First-principles data

| Compound | Symmetry | Method | Visible light transmittance of a 10 nm film [%] | Spectral width of the indefinite-permittivity range [eV] | Average interband contribution to Im(ε) in the 800–2500 nm range |
|---|---|---|---|---|---|
| CeHf3N4 | R-3m | r2SCAN meta-GGA | 46 | 0.00 | 32 |
| K2In3Cl8 | C2/m | r2SCAN+rVV10 | 95 | 0.70 | 0.00 |
| Ba5Pd2Au | I4/mcm | r2SCAN meta-GGA | 43 | 0.00 | 30 |
| CaAgSn | P-6m2 | r2SCAN meta-GGA | 18 | 0.93 | 4.8 |
| Sc16O15 | R-3m | r2SCAN meta-GGA | 60 | 0.00 | 36 |
| Ca8NiAu2 | C2/m | r2SCAN meta-GGA | 49 | 0.00 | 31 |
| La2MgZn | P4/mmm | r2SCAN meta-GGA | 25 | 0.00 | 37 |
| La3IrAu2 | C2/m | r2SCAN meta-GGA | 54 | 0.00 | 35 |
| ScNi2Au | P4/mmm | r2SCAN meta-GGA | 14 | 0.00 | 27 |
| Y2GaSe | R-3m | r2SCAN meta-GGA | 45 | 0.00 | 19 |
| Y5PS4 | I4/m | r2SCAN meta-GGA | 85 | 0.00 | 3.3 |
| La6Sb3P2Te | C2/m | r2SCAN+rVV10 | 45 | 0.00 | 2.5 |